Calculated properties

We ran r²SCAN on crystalline W3Cr deposited on a-HfO2, interfacial oxygen 7 nm⁻² (remark: a learned potential made the glass; this method failed its lab check) and found that its effective work function is 4.504 eV.

We ran r²SCAN on largely disordered AuSr deposited on a-HfSiO4 (remark: a learned potential made the glass; this method failed its lab check) and found that its effective work function is 3.517 eV.

We ran r²SCAN on Ir3Cd deposited on a-ZrO2 (remark: a learned potential made the glass; this method failed a lab check: effective work function on HfO₂) and found that its effective work function is 4.183 eV.

When crystalline NbTaN2 deposited on a-HfO2 is calculated with r²SCAN (remark: a learned potential made the glass; this method failed its lab check), the effective work function is 3.640 eV.

We ran r²SCAN on largely disordered W3Y deposited on a-Al2O3, interfacial oxygen 4.5 nm⁻² (remark: a learned potential made the glass; this method failed its lab check) and found that its effective work function is 3.734 eV.

When crystalline Ti3TaN4 deposited on a-Al2O3, interfacial oxygen 4.5 nm⁻² is calculated with r²SCAN (remark: a learned potential made the glass; this method failed its lab check), the effective work function is 4.937 eV.

We ran r²SCAN on crystalline HfScN2 deposited on a-HfO2 (remark: a learned potential made the glass; this method failed its lab check) and found that its effective work function is 3.363 eV.

When crystalline ZrAlN2 deposited on a-HfO2, interfacial oxygen 4.5 nm⁻² is calculated with r²SCAN (remark: a learned potential made the glass; this method failed its lab check), the effective work function is 3.715 eV.

We ran r²SCAN on crystalline Au3Ti deposited on a-Al2O3 (remark: a learned potential made the glass; this method failed its lab check) and found that its effective work function is 4.439 eV.

We ran r²SCAN on Pb deposited on a-Al2O3 (remark: a learned potential made the glass; this method failed a lab check: effective work function on HfO₂) and found that its effective work function is 4.157 eV.

When crystalline Ta3Os deposited on a-Al2O3, interfacial oxygen 7 nm⁻² is calculated with r²SCAN (remark: a learned potential made the glass; this method failed its lab check), the effective work function is 4.527 eV.

When Sc3La on amorphous Al2O3 is calculated with r²SCAN (remark: a learned potential made the glass; this method failed a lab check: effective work function on HfO₂), the effective work function is 3.419 eV.